Compound & Space group & Functional & Result \\
\hline
SSn & Amm2, orthorhombic & r2SCAN+rVV10 & unit-cell volume 307.3 Å³; number of atoms in the cell 12; volume per atom 25.61 Å³ \\
Ga4P2AsSb & I-42m & GFN1-xTB (tight binding) & unit cell volume 388.4 Å³; number of atoms in the cell 16 \\
Nb2S3Se & Cm, monoclinic & rVV10 & volume of the conventional unit cell 500.4 Å³; number of formula units Z 4 \\
Co2NbSi2 & I4/mmm, tetragonal & PET-OMat-S (machine-learned potential) & conventional cell volume (10 atoms) 128.7 Å³ \\
AsBa2KO & P4/mmm, tetragonal & r2SCAN+rVV10 & unit cell volume (5 atoms) 141.3 Å³ \\
FeB-type LaSi & Pnma, orthorhombic & revPBE & unit cell volume (8 atoms) 208.8 Å³; volume per atom 26.10 Å³ \\
CaH4KRb & I4mm, tetragonal & DFT-LDA & conventional cell volume 255.6 Å³; number of atoms in the cell 14 \\
AlB2As3 & P3m1 & rVV10 & cell volume 214.8 Å³; number of atoms in the cell 12; volume per atom 17.90 Å³ \\
Au3La4Pb & Pmm2, orthorhombic & PET-OMat-S (machine-learned potential) & volume of the conventional unit cell 236.6 Å³; number of atoms in the cell 8 \\
Tm3CrO6 & R-3 & r2SCAN+U & unit cell volume (hexagonal axes, Z = 6) 768.6 Å³; volume per atom 12.81 Å³ \\
InTlAlAs3 & Cm & GGA-PBEsol & unit cell volume 322.5 Å³; number of atoms in the cell 12 \\
C2Cr2MoTi & P4mm, tetragonal & GGA-PBEsol & cell volume V 63.82 Å³; number of atoms in the cell 6; volume per atom 10.64 Å³ \\